Zr3Ga3Al [C2/m] | r2SCAN meta-GGA | energy above the convex hull: 15 meV/atom | cohesive energy: 4.85 eV per atom | total DOS at the Fermi energy: 0.44 per eV per atom | bare Sommerfeld coefficient: 7.21 mJ/(mol K²) | volumetric mass density: 6.51 g/cc
monoclinic AuCaSr₃ [Cm] | r2SCAN meta-GGA | energy above the convex hull: 16 meV/atom | cohesive energy: 2.54 eV per atom | total DOS at the Fermi energy: 0.88 per eV per atom | bare Sommerfeld coefficient: 10.35 mJ/(mol K²) | volumetric mass density: 3.89 g/cc | formation energy with SOC: -0.364 eV per atom
Co3Si4 [Pnma] | r2SCAN meta-GGA | energy above the convex hull: 76 meV/atom | cohesive energy: 5.06 eV per atom | total DOS at the Fermi energy: 0.14 per eV per atom | bare Sommerfeld coefficient: 2.38 mJ/(mol K²) | volumetric mass density: 5.77 g/cc
rhombohedral GaMg₁₆Ba₂ [R3m] | r2SCAN meta-GGA | energy above the convex hull: 28 meV/atom | cohesive energy: 1.88 eV per atom | total DOS at the Fermi energy: 0.45 per eV per atom | bare Sommerfeld coefficient: 20.3 mJ/(mol K²) | volumetric mass density: 2.46 g/cc
Ba3YTi2O9 [P-3m1] | r2SCAN meta-GGA | energy above the convex hull: 44 meV/atom | cohesive energy: 6.30 eV per atom | total DOS at the Fermi energy: 0.33 per eV per atom | bare Sommerfeld coefficient: 11.9 mJ/(mol K²) | volumetric mass density: 5.79 g/cc
cubic RuMnVSi [F4̄3m] | r2SCAN meta-GGA | energy above the convex hull: 3 meV/atom | cohesive energy: 5.26 eV per atom | total DOS at the Fermi energy: 0.16 per eV per atom | bare Sommerfeld coefficient: 1.48 mJ/(mol K²) | volumetric mass density: 8.16 g/cc
MgHfPd4Zn2 [P4/mmm] | r2SCAN meta-GGA | energy above the convex hull: 14 meV/atom | cohesive energy: 4.10 eV per atom | total DOS at the Fermi energy: 0.43 per eV per atom | bare Sommerfeld coefficient: 8.08 mJ/(mol K²) | volumetric mass density: 10.24 g/cc | formation energy with SOC: -0.670 eV per atom
trigonal Au₂GdLaGe₂ [P3m1] | r2SCAN meta-GGA | energy above the convex hull: 0.0 meV/atom | cohesive energy: 4.69 eV per atom | total DOS at the Fermi energy: 0.16 per eV per atom | bare Sommerfeld coefficient: 2.22 mJ/(mol K²) | volumetric mass density: 10.2 g/cc | formation energy with SOC: -0.954 eV per atom
MgNb3Ir4 [P4/mmm] | r2SCAN meta-GGA | energy above the convex hull: 37 meV/atom | cohesive energy: 6.74 eV per atom | total DOS at the Fermi energy: 0.82 per eV per atom | bare Sommerfeld coefficient: 15.52 mJ/(mol K²) | volumetric mass density: 14.19 g/cc | formation energy with SOC: -0.543 eV per atom
tetragonal In₂Ag₂Sr [I4/mmm] | r2SCAN meta-GGA | energy above the convex hull: 51 meV/atom | cohesive energy: 2.79 eV per atom | total DOS at the Fermi energy: 0.46 per eV per atom | bare Sommerfeld coefficient: 5.40 mJ/(mol K²) | volumetric mass density: 6.96 g/cc
SrAg3In6 [P21/m] | r2SCAN meta-GGA | energy above the convex hull: 46 meV/atom | cohesive energy: 2.68 eV per atom | total DOS at the Fermi energy: 0.32 per eV per atom | bare Sommerfeld coefficient: 7.6 mJ/(mol K²) | volumetric mass density: 7.61 g/cc
SrAg3Ga2 [P6/mmm] | r2SCAN meta-GGA | energy above the convex hull: 68 meV/atom | cohesive energy: 2.91 eV per atom | total DOS at the Fermi energy: 0.42 per eV per atom | bare Sommerfeld coefficient: 5.88 mJ/(mol K²) | volumetric mass density: 7.31 g/cc
orthorhombic NiBaAs₂ [Fmm2] | r2SCAN meta-GGA | energy above the convex hull: 54 meV/atom | cohesive energy: 3.89 eV per atom | total DOS at the Fermi energy: 0.50 per eV per atom | bare Sommerfeld coefficient: 4.76 mJ/(mol K²) | volumetric mass density: 6.06 g/cc
Sc2TlP [R-3m] | r2SCAN meta-GGA | energy above the convex hull: 0.0 meV/atom | cohesive energy: 4.41 eV per atom | total DOS at the Fermi energy: 0.53 per eV per atom | bare Sommerfeld coefficient: 4.96 mJ/(mol K²) | volumetric mass density: 6.13 g/cc | formation energy with SOC: -1.059 eV per atom
trigonal IrLiTeO₆ [P3̄1c] | r2SCAN meta-GGA | energy above the convex hull: 55 meV/atom | cohesive energy: 4.24 eV per atom | total DOS at the Fermi energy: 0.19 per eV per atom | bare Sommerfeld coefficient: 4.05 mJ/(mol K²) | volumetric mass density: 6.66 g/cc | formation energy with SOC: -1.127 eV per atom
W2RhPt2 [C2/m] | r2SCAN meta-GGA | energy above the convex hull: 100 meV/atom | cohesive energy: 6.74 eV per atom | total DOS at the Fermi energy: 0.70 per eV per atom | bare Sommerfeld coefficient: 8.25 mJ/(mol K²) | volumetric mass density: 19.03 g/cc | formation energy with SOC: -0.171 eV per atom
La2Ni3AuGe4 [P-4m2] | r2SCAN meta-GGA | energy above the convex hull: 20 meV/atom | cohesive energy: 4.77 eV per atom | total DOS at the Fermi energy: 0.51 per eV per atom | bare Sommerfeld coefficient: 12.0 mJ/(mol K²) | volumetric mass density: 8.72 g/cc | formation energy with SOC: -0.700 eV per atom
tetragonal Ga₂MoZr₂ [P4/mbm] | r2SCAN meta-GGA | energy above the convex hull: 73 meV/atom | cohesive energy: 5.04 eV per atom | total DOS at the Fermi energy: 0.57 per eV per atom | bare Sommerfeld coefficient: 6.70 mJ/(mol K²) | volumetric mass density: 7.67 g/cc
orthorhombic AlAu₂Sr [Pnma] | r2SCAN meta-GGA | energy above the convex hull: 0.0 meV/atom | cohesive energy: 3.81 eV per atom | total DOS at the Fermi energy: 0.39 per eV per atom | bare Sommerfeld coefficient: 3.68 mJ/(mol K²) | volumetric mass density: 9.16 g/cc | formation energy with SOC: -0.774 eV per atom
MgAu8In2 [Immm] | r2SCAN meta-GGA | energy above the convex hull: 13 meV/atom | cohesive energy: 3.32 eV per atom | total DOS at the Fermi energy: 0.31 per eV per atom | bare Sommerfeld coefficient: 8.0 mJ/(mol K²) | volumetric mass density: 14.61 g/cc | formation energy with SOC: -0.247 eV per atom
tetragonal Cr₂MoSi [P4₂/mmc] | r2SCAN meta-GGA | energy above the convex hull: 82 meV/atom | cohesive energy: 4.47 eV per atom | total DOS at the Fermi energy: 0.57 per eV per atom | bare Sommerfeld coefficient: 5.36 mJ/(mol K²) | volumetric mass density: 7.27 g/cc
Cu5Zn4Ga [P4/mmm] | r2SCAN meta-GGA | energy above the convex hull: 27 meV/atom | cohesive energy: 2.91 eV per atom | total DOS at the Fermi energy: 0.22 per eV per atom | bare Sommerfeld coefficient: 5.1 mJ/(mol K²) | volumetric mass density: 8.57 g/cc
orthorhombic Ni₅YGe₂ [Immm] | r2SCAN meta-GGA | energy above the convex hull: 54 meV/atom | cohesive energy: 4.81 eV per atom | total DOS at the Fermi energy: 0.59 per eV per atom | bare Sommerfeld coefficient: 11.20 mJ/(mol K²) | volumetric mass density: 7.95 g/cc
hexagonal Cd₃RhY₁₀ [P6₃/mmc] | r2SCAN meta-GGA | energy above the convex hull: 0.0 meV/atom | cohesive energy: 3.91 eV per atom | total DOS at the Fermi energy: 0.82 per eV per atom | bare Sommerfeld coefficient: 27.0 mJ/(mol K²) | volumetric mass density: 5.53 g/cc